DFT results

compound & symmetry & system & theory & work function Φ [eV] \\
\hline
(114) Al$_3$Fe$_3$Mn$_2$ surface & Immm, No. 71 & - & r²SCAN & 4.63 \\
(001) Cu$_4$Au$_4$Ge surface & I4/mmm, No. 139 & 7.5 Å thick layer & rev-vdW-DF2 & 5.13 \\
Sc2TiRh5B2 & P4/mbm & (311) surface, ending in half a plane of Rh over ScRhB & r²SCAN & 4.18 \\
(10$\bar{1}$1) Sn$_4$AuRh$_2$ surface & R$\bar{3}$m, No. 166 & - & r²SCAN & 4.43 \\
(111) PdSc surface & Pm$\bar{3}$m, No. 221 & - & r²SCAN & 3.42 \\
(011) ReNbSi surface & Ima2, No. 46 & top layer a half-occupied layer of Nb, then 2 Nb & r²SCAN & 4.01 \\
(010) orthorhombic NbCaO$_3$ surface & - & top layer CaO, then O & r²SCAN & 1.64 \\
(001) Zr$_3$Mg surface & Pmmn, No. 59 & 11.0 Å thick layer & MS-B86bl & 3.47 \\
(010) NiSc$_2$Si$_2$ surface & C2/m, No. 12 & top layer NiSc2Si2, then NiSc2Si2 & r²SCAN & 4.05 \\
(102) Fe$_2$YGe$_2$ surface & I4/mmm, No. 139 & - & r²SCAN & 3.81 \\
BiCu2O4 & I41/a & (211) surface, ending in Cu over O & r²SCAN & 5.31 \\
(100) In$_3$Co surface & P4$_2$/mnm, No. 136 & treated as non-magnetic & RPBE & 3.88 \\